We ran r2SCAN meta-GGA on the (010) surface plane of Ba4Ru3O10 in Cmce, No. 64 (O-terminated, with Ba and RuO beneath) and found that its calculated gap at face is 0.44 eV. When the (001) surface plane of scheelite hafnium germanate (terminated by 2 O, with HfGe beneath) is calculated with r2SCAN meta-GGA, the calculated gap at face is 4.55 eV. We ran r2SCAN meta-GGA on the (010) surface plane of K2PdS8O26 in P-1, No. 2 (O-terminated, with O and O beneath) and found that its calculated gap at face is 2.07 eV. When the (10-10) surface plane of InSiO3 in P-31m, No. 162 (terminated by 2 O, with Si beneath) is calculated with r2SCAN meta-GGA, the calculated gap at face is 3.14 eV. When the (100) surface plane of Bi(HSeO3)(SeO3) in Cmc21, No. 36 (terminated by 2 O, with BiHSe2O2 beneath) is calculated with r²SCAN+rVV10, the calculated gap at face is 3.84 eV. We ran r²SCAN+rVV10 on the (10-10) surface plane of Rb3Nb2Br9 in P63/mmc, No. 194 (Br-terminated, with a half-occupied layer of Rb and 4 Br beneath) and found that its calculated gap at face is 0.70 eV. We ran r2SCAN meta-GGA on the (001) surface plane of Zn2GeSiN4 in P21, No. 4 (N-terminated, with ZnGe beneath) and found that its calculated gap at face is 2.60 eV. When the (110) surface of Ca2V3O8 in C2/m (ending in O over O and CaV) is calculated with r²SCAN+U, the calculated gap at face is 0.57 eV.